Computed values

Compound; Space group; System; Method; Result
Ba2Ti6O11N2; No. 8; p-type carriers; HSE06 with spin–orbit coupling; "Seebeck coefficient at 600 K and a carrier concentration of 1e+18 cm⁻³ 732 uV/K; Seebeck coefficient at 600 K and a carrier concentration of 1e+19 cm⁻³ 534 uV/K; Seebeck coefficient at 600 K and a carrier concentration of 1e+20 cm⁻³ 335 uV/K; Seebeck coefficient at 600 K and a carrier concentration of 1e+21 cm⁻³ 131 uV/K"
Ba2Zn7F18; P-1; electrons; r²SCAN with spin–orbit coupling; "Seebeck coefficient at 600 K and a carrier concentration of 1e+18 cm⁻³ -494 uV/K; Seebeck coefficient at 600 K and a carrier concentration of 1e+19 cm⁻³ -298 uV/K; Seebeck coefficient at 600 K and a carrier concentration of 1e+20 cm⁻³ -124 uV/K"